Simulation summary

According to r2SCAN+U, AlNpO₃ [#167] has a zz component of the Al electric-field-gradient tensor in its principal axis system of 0.061 ×10²¹ V/m², an electric field gradient asymmetry η at the aluminum nucleus of 0.00, an Al quadrupolar coupling constant C_Q (absolute value) of 0.216 MHz, a highest ν_NQR(Al) of 0.065 MHz, a zz component of the O electric-field-gradient tensor in its principal axis system of 1.36 ×10²¹ V/m² and an electric field gradient asymmetry η at the oxygen nucleus of 0.29.
According to r2SCAN+rVV10, WMo₂Te₂Se₄ [#156] has a zz component of the W electric-field-gradient tensor in its principal axis system of -19.5 ×10²¹ V/m² and an electric field gradient asymmetry η at the tungsten nucleus of 0.00.
At the r2SCAN+rVV10 level, C₁₂H₁₂CoN₁₀O₁₀S₂ [#2] shows a zz component of the Co electric-field-gradient tensor in its principal axis system of 12.8 ×10²¹ V/m², an electric field gradient asymmetry η at the cobalt nucleus of 0.99, a Co quadrupolar coupling constant C_Q (absolute value) of 130 MHz, a highest ν_NQR(Co) of 24.9 MHz, a zz component of the S electric-field-gradient tensor in its principal axis system of -7.47 ×10²¹ V/m² and an electric field gradient asymmetry η at the sulfur nucleus of 0.45.
According to r²SCAN, MgCoGe₂ [#63] has a zz component of the Mg electric-field-gradient tensor in its principal axis system of -2.12 ×10²¹ V/m², an electric field gradient asymmetry η at the magnesium nucleus of 0.88, a Mg quadrupolar coupling constant C_Q (absolute value) of 10.2 MHz, a highest ν_NQR(Mg) of 2.76 MHz, a zz component of the Co electric-field-gradient tensor in its principal axis system of 0.58 ×10²¹ V/m² and an electric field gradient asymmetry η at the cobalt nucleus of 0.02.
At the r²SCAN level, Ni₂CuAuN [#123] shows a zz component of the Ni electric-field-gradient tensor in its principal axis system of 5.62 ×10²¹ V/m², an electric field gradient asymmetry η at the nickel nucleus of 0.04, a Ni quadrupolar coupling constant C_Q (absolute value) of 22.0 MHz, a highest ν_NQR(Ni) of 11.0 MHz, a zz component of the Cu electric-field-gradient tensor in its principal axis system of 1.97 ×10²¹ V/m² and an electric field gradient asymmetry η at the copper nucleus of 0.00.
According to r²SCAN, NbV₂Sn [#123] has a zz component of the Nb electric-field-gradient tensor in its principal axis system of 8.05 ×10²¹ V/m², an electric field gradient asymmetry η at the niobium nucleus of 0.00, a Nb quadrupolar coupling constant C_Q (absolute value) of 62.3 MHz, a highest ν_NQR(Nb) of 10.4 MHz, a zz component of the V electric-field-gradient tensor in its principal axis system of -3.88 ×10²¹ V/m² and an electric field gradient asymmetry η at the vanadium nucleus of 0.00.
According to r2SCAN+rVV10, Rb2Hg3Se4 [Ibam] has a zz component of the Rb electric-field-gradient tensor in its principal axis system of 3.36 ×10²¹ V/m², an electric field gradient asymmetry η at the rubidium nucleus of 0.68, a Rb quadrupolar coupling constant C_Q (absolute value) of 10.8 MHz, a highest ν_NQR(Rb) of 5.82 MHz, a zz component of the Se electric-field-gradient tensor in its principal axis system of -25.4 ×10²¹ V/m² and an electric field gradient asymmetry η at the selenium nucleus of 0.83.
At the r²SCAN level, Sc₃ZrC₂Sb₂ [#156] shows a zz component of the Zr electric-field-gradient tensor in its principal axis system of 2.09 ×10²¹ V/m², an electric field gradient asymmetry η at the zirconium nucleus of 0.00, a Zr quadrupolar coupling constant C_Q (absolute value) of 8.88 MHz and a highest ν_NQR(Zr) of 2.66 MHz.
At the r²SCAN level, Zr₄ZnGa [#97] shows a zz component of the Zr electric-field-gradient tensor in its principal axis system of -5.10 ×10²¹ V/m², an electric field gradient asymmetry η at the zirconium nucleus of 0.60, a Zr quadrupolar coupling constant C_Q (absolute value) of 21.7 MHz, a highest ν_NQR(Zr) of 6.13 MHz, a zz component of the Zn electric-field-gradient tensor in its principal axis system of 4.18 ×10²¹ V/m² and an electric field gradient asymmetry η at the zinc nucleus of 0.00.
At the r²SCAN level, NiRh₅Ga₆ [#12] shows a zz component of the Ni electric-field-gradient tensor in its principal axis system of 0.52 ×10²¹ V/m², an electric field gradient asymmetry η at the nickel nucleus of 0.64, a Ni quadrupolar coupling constant C_Q (absolute value) of 2.04 MHz and a highest ν_NQR(Ni) of 1.09 MHz.
At the r²SCAN level, CuPu₃S₆ [#36] shows a zz component of the Cu electric-field-gradient tensor in its principal axis system of -1.24 ×10²¹ V/m², an electric field gradient asymmetry η at the copper nucleus of 0.16, a Cu quadrupolar coupling constant C_Q (absolute value) of 6.60 MHz and a highest ν_NQR(Cu) of 3.32 MHz.
According to r2SCAN+rVV10, Fr₄BiBr [#15] has a zz component of the Bi electric-field-gradient tensor in its principal axis system of 20.6 ×10²¹ V/m², an electric field gradient asymmetry η at the bismuth nucleus of 0.39, a Bi quadrupolar coupling constant C_Q (absolute value) of 210 MHz, a highest ν_NQR(Bi) of 34.6 MHz, a zz component of the Br electric-field-gradient tensor in its principal axis system of -6.32 ×10²¹ V/m² and an electric field gradient asymmetry η at the bromine nucleus of 0.04.
According to r²SCAN, Cs₃GaSn₄ [#59] has a zz component of the Ga electric-field-gradient tensor in its principal axis system of 6.62 ×10²¹ V/m², an electric field gradient asymmetry η at the gallium nucleus of 0.32, a Ga quadrupolar coupling constant C_Q (absolute value) of 27.4 MHz and a highest ν_NQR(Ga) of 13.9 MHz.
According to r2SCAN+rVV10, CsAgTiCl₆ [#149] has a zz component of the Cs electric-field-gradient tensor in its principal axis system of -5.21 ×10²¹ V/m², an electric field gradient asymmetry η at the cesium nucleus of 0.02, a Cs quadrupolar coupling constant C_Q (absolute value) of 0.432 MHz, a highest ν_NQR(Cs) of 0.093 MHz, a zz component of the Ag electric-field-gradient tensor in its principal axis system of 1.96 ×10²¹ V/m² and an electric field gradient asymmetry η at the silver nucleus of 0.08.
At the r²SCAN level, Na₂Ga₂SiS₆ [#43] shows a zz component of the Na electric-field-gradient tensor in its principal axis system of 0.90 ×10²¹ V/m², an electric field gradient asymmetry η at the sodium nucleus of 0.75, a Na quadrupolar coupling constant C_Q (absolute value) of 2.26 MHz, a highest ν_NQR(Na) of 1.23 MHz, a zz component of the Ga electric-field-gradient tensor in its principal axis system of -3.54 ×10²¹ V/m² and an electric field gradient asymmetry η at the gallium nucleus of 0.76.
At the r2SCAN+U level, Li₂NiCoF₆ [#146] shows a zz component of the Ni electric-field-gradient tensor in its principal axis system of -0.093 ×10²¹ V/m², an electric field gradient asymmetry η at the nickel nucleus of 0.00, a Ni quadrupolar coupling constant C_Q (absolute value) of 0.364 MHz, a highest ν_NQR(Ni) of 0.182 MHz, a zz component of the Co electric-field-gradient tensor in its principal axis system of 9.32 ×10²¹ V/m² and an electric field gradient asymmetry η at the cobalt nucleus of 0.00.
At the r²SCAN level, CsBa₂Mn₂H₁₁ [#139] shows a zz component of the Cs electric-field-gradient tensor in its principal axis system of -2.60 ×10²¹ V/m², an electric field gradient asymmetry η at the cesium nucleus of 0.00, a Cs quadrupolar coupling constant C_Q (absolute value) of 0.215 MHz, a highest ν_NQR(Cs) of 0.046 MHz, a zz component of the Ba electric-field-gradient tensor in its principal axis system of 1.77 ×10²¹ V/m² and an electric field gradient asymmetry η at the barium nucleus of 0.00.
At the r²SCAN level, Ca₅Ge₂Bi [#140] shows a zz component of the Ge electric-field-gradient tensor in its principal axis system of 14.4 ×10²¹ V/m², an electric field gradient asymmetry η at the germanium nucleus of 0.13, a Ge quadrupolar coupling constant C_Q (absolute value) of 68.4 MHz, a highest ν_NQR(Ge) of 11.4 MHz, a zz component of the Bi electric-field-gradient tensor in its principal axis system of 8.32 ×10²¹ V/m² and an electric field gradient asymmetry η at the bismuth nucleus of 0.00.
At the r²SCAN level, MoPt2GeSi2 [Pmc21] shows a zz component of the Mo electric-field-gradient tensor in its principal axis system of -2.92 ×10²¹ V/m², an electric field gradient asymmetry η at the molybdenum nucleus of 0.75, a Mo quadrupolar coupling constant C_Q (absolute value) of 1.55 MHz, a highest ν_NQR(Mo) of 0.428 MHz, a zz component of the Ge electric-field-gradient tensor in its principal axis system of 9.02 ×10²¹ V/m² and an electric field gradient asymmetry η at the germanium nucleus of 0.62.
According to r2SCAN+rVV10, HgCdCl2 [R-3m] has a zz component of the Cd electric-field-gradient tensor in its principal axis system of 1.08 ×10²¹ V/m², an electric field gradient asymmetry η at the cadmium nucleus of 0.00, a zz component of the Cl electric-field-gradient tensor in its principal axis system of -1.70 ×10²¹ V/m², an electric field gradient asymmetry η at the chlorine nucleus of 0.00, a Cl quadrupolar coupling constant C_Q (absolute value) of 3.36 MHz and a highest ν_NQR(Cl) of 1.68 MHz.
According to r²SCAN, Y2Ru3PtSi4 [P-4m2] has a zz component of the Y electric-field-gradient tensor in its principal axis system of -6.10 ×10²¹ V/m² and an electric field gradient asymmetry η at the yttrium nucleus of 0.06.
At the r2SCAN+rVV10 level, La₇P₅S [#63] shows a zz component of the S electric-field-gradient tensor in its principal axis system of 1.41 ×10²¹ V/m², an electric field gradient asymmetry η at the sulfur nucleus of 0.82, a S quadrupolar coupling constant C_Q (absolute value) of 2.37 MHz and a highest ν_NQR(S) of 1.31 MHz.
According to r²SCAN, ZnInON [#26] has a zz component of the N electric-field-gradient tensor in its principal axis system of 1.26 ×10²¹ V/m², an electric field gradient asymmetry η at the nitrogen nucleus of 0.97, a N quadrupolar coupling constant C_Q (absolute value) of 0.622 MHz and a highest ν_NQR(N) of 0.618 MHz.
At the r²SCAN level, Ca₂RhPt₃Ge₄ [#115] shows a zz component of the Ca electric-field-gradient tensor in its principal axis system of 1.09 ×10²¹ V/m², an electric field gradient asymmetry η at the calcium nucleus of 0.07, a Ca quadrupolar coupling constant C_Q (absolute value) of 1.07 MHz, a highest ν_NQR(Ca) of 0.230 MHz and an electric field gradient asymmetry η at the rhodium nucleus of 0.00.
At the r2SCAN+rVV10 level, SrEuZnTe3 [Cmcm] shows a zz component of the Sr electric-field-gradient tensor in its principal axis system of -3.22 ×10²¹ V/m², an electric field gradient asymmetry η at the strontium nucleus of 0.42, a Sr quadrupolar coupling constant C_Q (absolute value) of 23.7 MHz, a highest ν_NQR(Sr) of 3.90 MHz, a zz component of the Eu electric-field-gradient tensor in its principal axis system of -2.33 ×10²¹ V/m² and an electric field gradient asymmetry η at the europium nucleus of 0.68.
At the r2SCAN+rVV10 level, Ag3TcI2Cl6 [C2/m] shows a zz component of the Tc electric-field-gradient tensor in its principal axis system of -1.45 ×10²¹ V/m², an electric field gradient asymmetry η at the technetium nucleus of 0.00, a Tc quadrupolar coupling constant C_Q (absolute value) of 4.53 MHz, a highest ν_NQR(Tc) of 0.755 MHz, a zz component of the I electric-field-gradient tensor in its principal axis system of -37.8 ×10²¹ V/m² and an electric field gradient asymmetry η at the iodine nucleus of 0.58.
According to r2SCAN+rVV10, Ag₂BeCl₄ [#121] has a zz component of the Ag electric-field-gradient tensor in its principal axis system of -5.89 ×10²¹ V/m², an electric field gradient asymmetry η at the silver nucleus of 0.57, a zz component of the Be electric-field-gradient tensor in its principal axis system of 0.00 ×10²¹ V/m², a zz component of the Cl electric-field-gradient tensor in its principal axis system of -7.08 ×10²¹ V/m², an electric field gradient asymmetry η at the chlorine nucleus of 0.36 and a Cl quadrupolar coupling constant C_Q (absolute value) of 14.0 MHz.
At the r²SCAN level, LaAg [#62] shows a zz component of the La electric-field-gradient tensor in its principal axis system of 8.61 ×10²¹ V/m², an electric field gradient asymmetry η at the lanthanum nucleus of 0.01, a La quadrupolar coupling constant C_Q (absolute value) of 42.9 MHz, a highest ν_NQR(La) of 9.19 MHz, a zz component of the Ag electric-field-gradient tensor in its principal axis system of -8.52 ×10²¹ V/m² and an electric field gradient asymmetry η at the silver nucleus of 0.07.
At the r²SCAN level, Ba₅P [#123] shows a zz component of the P electric-field-gradient tensor in its principal axis system of 1.78 ×10²¹ V/m² and an electric field gradient asymmetry η at the phosphorus nucleus of 0.00.
According to r²SCAN, LaScIn [P4/nmm] has a zz component of the La electric-field-gradient tensor in its principal axis system of 7.99 ×10²¹ V/m², an electric field gradient asymmetry η at the lanthanum nucleus of 0.00, a La quadrupolar coupling constant C_Q (absolute value) of 39.8 MHz, a highest ν_NQR(La) of 8.53 MHz, a zz component of the Sc electric-field-gradient tensor in its principal axis system of 1.09 ×10²¹ V/m² and an electric field gradient asymmetry η at the scandium nucleus of 0.00.
According to r²SCAN, YInSn [#156] has a zz component of the Y electric-field-gradient tensor in its principal axis system of 2.50 ×10²¹ V/m², an electric field gradient asymmetry η at the yttrium nucleus of 0.00, a zz component of the In electric-field-gradient tensor in its principal axis system of 1.27 ×10²¹ V/m², an electric field gradient asymmetry η at the indium nucleus of 0.00, an In quadrupolar coupling constant C_Q (absolute value) of 23.6 MHz and a highest ν_NQR(In) of 3.94 MHz.
At the r2SCAN+rVV10 level, Sr₂Pd₂Bi [#15] shows a zz component of the Sr electric-field-gradient tensor in its principal axis system of 4.53 ×10²¹ V/m², an electric field gradient asymmetry η at the strontium nucleus of 0.58, a Sr quadrupolar coupling constant C_Q (absolute value) of 33.4 MHz, a highest ν_NQR(Sr) of 5.41 MHz, a zz component of the Pd electric-field-gradient tensor in its principal axis system of 14.3 ×10²¹ V/m² and an electric field gradient asymmetry η at the palladium nucleus of 0.44.